First-principles data

Compound	Symmetry	Case	Theory	Remark	Result	experimental value
Cs2MgGeS4	Fddd	-	r²SCAN+rVV10	-	mean atomic volume 31.2 Å³/atom	-
KNaAuSb	Amm2	-	r²SCAN+rVV10	-	hole eff. mass (a direction) 0.77 m_0; b-axis hole effective mass 0.92 m_0; hole effective mass along the c axis 1.4 m_0	-
ordered Ga0.2Al0.8Sb	Imm2	substitutional Mg impurity at the Ga site, at the chemical potential limit most favorable to the defect	r²SCAN+rVV10 with HSE06 band edges	-	E_form at the VBM (q = 0) 0.94 eV; E_form at the VBM (q = -1) 0.97 eV	-
Ni3In2S2 shandite	-	-	r2SCAN meta-GGA	-	dip position in the reflection spectrum 420 nm; reflectivity at the bottom of the spectral dip 36 %	-
Cr2Ru3Rh4	P-1	-	r2SCAN meta-GGA	-	net spin moment 0.00 μ_B/atom	-
TiW3	Immm	-	revTPSS	-	density of states within about 0.2 eV of the Fermi energy 0.739 states/eV per atom; avg. Fermi velocity v_F 4.415 10⁵ m/s	-
Hf2VCr3	R-3m	-	r2SCAN meta-GGA	-	Hf 5d partial density of states at the Fermi level per eV per Hf atom 0.69; V 3d partial density of states at the Fermi level per eV per V atom 0.63; Cr 3d partial density of states at the Fermi level per eV per Cr atom 0.64	-
VFeCoSn	F-43m	-	DFT-LDA	without LO-TO splitting	highest-frequency Γ mode without LO–TO splitting 243 cm⁻¹	-
Nb2Co7	Fmmm	-	r²SCAN + spin-orbit coupling	-	Nb orbital moment for magnetization along the b axis -0.007 μ_B; orbital magnetic moment of niobium with spins along c -0.014 μ_B	-
Ba5Bi2O10	Cc	H interstitial, host decomposition products as atomic reservoirs	r²SCAN with HSE06 band edges	further charges may be stable	formation energy ΔE_f with the Fermi level at the center of the bandgap -0.36 eV	-
Cs2BaCdBr6	P21/c	-	r²SCAN+rVV10	-	E_hull 51 meV/atom; cohesive energy (E_coh) 3.28 eV per atom; theoretical density 4.29 g/cm³	-
Y3SbO7	Cmcm	conduction electrons	HSE06 + spin-orbit coupling	-	900 K Seebeck coefficient when doped to 1e+18 carriers per cubic centimeter -562 uV/K; 900 K Seebeck coefficient when doped to 1e+19 carriers per cubic centimeter -365 uV/K; 900 K Seebeck coefficient when doped to 1e+20 carriers per cubic centimeter -180 uV/K; 900 K Seebeck coefficient when doped to 1e+21 carriers per cubic centimeter -52 uV/K	-
AgMgO2	Cmmm	(110) surface, ending in O over AgMg	r2SCAN meta-GGA	-	average surface energy of the two slab faces 1.06 J m⁻²; mean surface stress (f_xx + f_yy)/2 (tension positive) -0.2 N/m	-
CuMnO2	C2/m	-	r²SCAN+rVV10	-	⟨γ⟩_Wulff 0.91 J m⁻²; Wulff area ratio A_{hkl}/A_total for the dominant form 47 %; flatness of the crystal's equilibrium form 1.61; elongation of the equilibrium crystal shape 1.43; ECS sphericity 0.81; energy of formation of a 5 nm nanocrystal -1.454 eV per atom	-
ScZrN	P3m1	-	r2SCAN meta-GGA	-	lightness (L*) 72; a* -1; b* value 8; chroma (C*_ab) 8	-
Ba2Mn(BO3)2	R-3m	-	r²SCAN+U	-	m*_DOS (electrons) 0.50 m_0; CB effective density of states at 300 K 9e+18 per cm³; gap to the next-higher conduction band in the same spin channel 0.24 eV; hole mass 2.1 m_0; valence-band density-of-states effective mass 3.7 m_0; hole effective density of states (Nv) at 300 K 1.8e+20 per cm³	-
RbAg2YCl6	R3	-	r²SCAN+rVV10	-	Bader volume averaged over Rb sites 27.7 Å3; Bader volume averaged over Ag sites 19.9 Å3; Bader volume averaged over Y sites 14.2 Å3; Bader volume averaged over Cl sites 31.2 Å3	-
Ag2NiVSe4	P-42m	-	r²SCAN+rVV10	-	4d orbital population per Ag atom (occupied states) 9.7; occupied Ag 4d band centre relative to the VBM -4.51 eV; 3d orbital population per Ni atom (occupied states) 8.7; occupied Ni 3d band centre relative to the VBM -2.32 eV; 3d orbital population per V atom (occupied states) 3.9; occupied V 3d band centre relative to the VBM -2.63 eV	-
SbInF6	R-3	-	DFT (PBEsol)	doubtful: it relaxed to a cell whose proportions differ from the given one's by over 8%	bulk modulus K 9 GPa	-
(10-11)-oriented La3BeCrS7 surface	P63	-	r2SCAN meta-GGA	may be polar	surface energy σ 0.69 J m⁻²	-
IrCuIn4	P4/mmm	-	PET-OMAD-S (machine-learned potential)	-	bulk modulus K 88 GPa	-
tetragonal tungsten disilicide	-	-	DFT (PBEsol)	-	bulk modulus K 234 GPa	bulk modulus 222 GPa
FeGa2Ti6O6	C2/m	-	r2SCAN meta-GGA	-	modulus of rigidity (G) 87 GPa; E 223 GPa	-
Rb2PdH6	Fm-3m	-1.6% [110] uniaxial strain	DFT-LDA	-	mean atomic volume 15.5 Å³/atom	-